DFT results

r2SCAN+rVV10 run on Ca3BiSb (Pmmn), 121Sb Mössbauer spectroscopy finished: Sb isomer shift relative to InSb = 1.60 mm/s, eQV_zz(Sb) = 1.74 mm/s, zz component of the Sb electric-field-gradient tensor in its principal axis system = -3.97 ×10²¹ V/m², Sb-site field-gradient asymmetry parameter = 0.05
r2SCAN+rVV10 run on Sr2CuSbP (Cmc2_1), 121Sb Mössbauer spectroscopy finished: Sb isomer shift relative to InSb = 0.58 mm/s, eQV_zz(Sb) = -11.82 mm/s, zz component of the Sb electric-field-gradient tensor in its principal axis system = 27.0 ×10²¹ V/m², Sb-site field-gradient asymmetry parameter = 0.50
r2SCAN meta-GGA run on Ag3Au12Sb (P4/mmm), 121Sb Mössbauer spectrum finished: Sb isomer shift relative to InSb = -3.39 mm/s, eQV_zz(Sb) = -3.60 mm/s, zz component of the Sb electric-field-gradient tensor in its principal axis system = 8.20 ×10²¹ V/m², Sb-site field-gradient asymmetry parameter = 0.00
r2SCAN meta-GGA run on Hf2SbAs (R3m), 121Sb Mössbauer spectrum finished: Sb isomer shift relative to InSb = 1.64 mm/s, eQV_zz(Sb) = 0.18 mm/s, zz component of the Sb electric-field-gradient tensor in its principal axis system = -0.40 ×10²¹ V/m², Sb-site field-gradient asymmetry parameter = 0.00
r2SCAN meta-GGA run on Pd6Sb2As (P-62m), 121Sb Mössbauer spectroscopy finished: Sb isomer shift relative to InSb = 0.60 mm/s, eQV_zz(Sb) = -7.16 mm/s, zz component of the Sb electric-field-gradient tensor in its principal axis system = 16.3 ×10²¹ V/m², Sb-site field-gradient asymmetry parameter = 0.00